Simulation summary

Nb₅Si₃ (I4/mcm) by GGA-PBE -> density 7.02 g/cm³, energy above competing phases -56 meV/atom, cohesive energy 6.76 eV/atom, states at Fermi level 0.41 per eV per atom [expt.: density 7.09 g/cm³ (α, tetragonal, X-ray)]
cubic CsPbCl₃ (Pm3̄m) by DD-r2SCANH with spin-orbit coupling -> computed band gap 2.34 eV
ZrTi₃N₄ (Pm3̄m) by GGA-PBEsol -> density of states within about 0.4 eV of the Fermi level 0.425 states/eV per atom, shear modulus (Hill average) 185.1 GPa, Young's modulus (Hill average) 456.6 GPa, highest zone-centre vibration of the computed cell 646.9 cm⁻¹, energy of mixing from TiN and ZrN in the Fm-3m structure 72.20 meV/atom, Poisson's ratio (Hill average) 0.233
Zr₅Al₃ (P6₃/mcm) by r²SCAN -> density 5.35 g/cm³, energy above competing phases 62 meV/atom, cohesive energy 5.29 eV/atom, states at Fermi level 1.10 per eV per atom [expt.: Zr5Al3 (phase not stated): density 5.392 g/cm³ (X-ray density)]
NaSrPO4 (P3m1) by r²SCAN -> computed band gap 5.51 eV
LiCo₂F₆ (C2/c) by r2SCAN+U -> density 4.23 g/cm³, energy above competing phases 21 meV/atom
Ti₂Ni₃Al (P3̄m1) by GGA-PBE -> computed band gap 0.00 eV
BeIn₂O₄ (Fd3̄m) by GGA-PBE -> bulk modulus 147 GPa